Task: estimate the AM05 result for monoclinic ordered Sn₀.₅SiGe₁.₅N₄ [Pm, No. 6].
Answer: mean clamped-ion dielectric constant 4.903 and directionally averaged long-wavelength refractive index 2.214